| Crystal | Space group | System | Functional | Remark | Result |
|---|---|---|---|---|---|
| CdZn$_{2}$S$_{3}$ | Imm2, no. 44 | +1% biaxial strain in the (100) plane | DFT (PBE) | - | lowest q = 0 optical phonon frequency ν$_{opt}$ (minus sign if imaginary) 62.59 cm-1; mean clamped-ion dielectric constant 6.079; isotropically averaged refractive index n(λ → ∞) 2.466 |
| SbAsTe$_{2}$I$_{2}$ | C2/m, no. 12 | - | hybrid DFT (HSE06) | - | computed minimum direct band gap 1.16 eV |
| RbTa$_{2}$PSe$_{2}$(0001) surface | P6$_{3}$/mmc, no. 194 | - | r²SCAN+rVV10 | - | E$_{surf}$ 0.4 J m⁻² |
| ThIrSi | P63/mmc | - | DFT (PBEsol) | - | formation energy per atom -1.0 eV/atom |
| LaPb$_{3}$ | Pm$\bar{3}$m, no. 221 | - | DFT (PBEsol) | - | bulk modulus 55 GPa |
| LuYBi$_{2}$ | R$\bar{3}$m, no. 166 | - | DFT (r2SCAN) | - | magnetization M 0.0 μ_B/atom |
| SrAs | P$\bar{6}$2m, no. 189 | gap: HSE06, wavelength: 589, thickness: 500 | r²SCAN+rVV10 with independent particles and HSE06's gap | - | polarization anisotropy of the absorption onset 0.15 eV; absorption coefficient at 589 nm 2.27 per μm; photovoltaic efficiency limit for an absorber thickness of 500 nm 6.1 %; independent-particle electronic dielectric constant 7.45 |
| RuMg3Y3Cl | P4/nmm, No. 129 | - | r²SCAN+rVV10 | the magnetic order is undecided | magnetization M 0.0 μ_B/atom |
| Mg$_{3}$NF$_{3}$ | Pm$\bar{3}$m, no. 221 | +1.2% biaxial strain in the (111) plane | PET-OMAD-S (machine-learned potential) | without LO-TO splitting | highest Γ-point phonon frequency 579 cm-1 |
| PbTaBrF$_{6}$ | Cm, no. 8 | - | r²SCAN with spin-orbit coupling | - | valence-band-edge spin splitting calculated with r²SCAN 141 meV; CB-edge spin splitting Δ$_{c}$ from r2SCAN 719 meV; valley splitting at the valence band maximum (r2SCAN) 141 meV |
| Al$_{3}$NP$_{2}$ | P3m1, no. 156 | - | DFT (PBEsol) | - | lowest q = 0 optical phonon frequency ν$_{opt}$ (minus sign if imaginary) 86.78 cm-1 |
| La$_{2}$CoCrO$_{6}$ | Fm$\bar{3}$m, no. 225 | - | DFT (r2SCAN) | - | maximum local moment m$_{max}$ 2.30 μ_B; magnetization 0.00 T; E(lowest non-FM order) − E(FM) -5 meV per magnetic atom |